| Formula | Space group | Functional | Total spin moment per formula unit [μB] |
|---|---|---|---|
| KCuTiS3 | C2/m | r2SCAN | 0.00 |